DFT results

Ba<sub>3</sub>Au<sub>4</sub>In<sub>4</sub> in Immm by DFT-r2SCAN (remark: metallic, and in good metals electrons carry most of the heat) → bulk over shear modulus 2.48, longitudinal sound speed 2.91 km/s, transverse sound speed 1.49 km/s, mean sound speed 1.67 km/s, Debye temperature 165 K, minimum lattice thermal conductivity 0.36 W/(m K)
Ir<sub>6</sub>In<sub>5</sub>B<sub>2</sub> in P-62m by DFT-r2SCAN (remark: metallic, and in good metals electrons carry most of the heat) → bulk over shear modulus 2.41, longitudinal sound speed 4.52 km/s, transverse sound speed 2.33 km/s, mean sound speed 2.61 km/s, Debye temperature 305 K, minimum lattice thermal conductivity 0.79 W/(m K)
scrutinyite (PbO<sub>2</sub>) by DFT-r2SCAN → bulk over shear modulus 2.73, longitudinal sound speed 4.39 km/s, transverse sound speed 2.18 km/s, mean sound speed 2.44 km/s, Debye temperature 304 K, minimum lattice thermal conductivity 0.85 W/(m K)
Pd<sub>2</sub>AgTe in Fm-3m by DFT-r2SCAN (remark: metallic, and in good metals electrons carry most of the heat) → bulk over shear modulus 5.20, longitudinal sound speed 3.83 km/s, transverse sound speed 1.50 km/s, mean sound speed 1.70 km/s, Debye temperature 195 K, minimum lattice thermal conductivity 0.56 W/(m K)
CoIrCuSi in F-43m by DFT-r2SCAN (remark: metallic, and in good metals electrons carry most of the heat) → bulk over shear modulus 2.95, longitudinal sound speed 5.27 km/s, transverse sound speed 2.54 km/s, mean sound speed 2.86 km/s, Debye temperature 372 K, minimum lattice thermal conductivity 1.1 W/(m K)
C<sub>12</sub>H<sub>8</sub>Cl<sub>2</sub>N<sub>2</sub> in P2<sub>1</sub>/c by r2SCAN+rVV10 → bulk over shear modulus 2.79, longitudinal sound speed 3.31 km/s, transverse sound speed 1.63 km/s, mean sound speed 1.83 km/s, Debye temperature 245 K, minimum lattice thermal conductivity 0.74 W/(m K)
YHfFe<sub>4</sub> in F-43m by DFT-r2SCAN (remark: metallic, and in good metals electrons carry most of the heat) → bulk over shear modulus 1.73, longitudinal sound speed 5.01 km/s, transverse sound speed 2.86 km/s, mean sound speed 3.18 km/s, Debye temperature 380 K, minimum lattice thermal conductivity 0.96 W/(m K)
CaMgAuIn in Cmc2<sub>1</sub> by DFT-r2SCAN (remark: metallic, and in good metals electrons carry most of the heat) → bulk over shear modulus 2.12, longitudinal sound speed 3.73 km/s, transverse sound speed 2.01 km/s, mean sound speed 2.24 km/s, Debye temperature 233 K, minimum lattice thermal conductivity 0.53 W/(m K)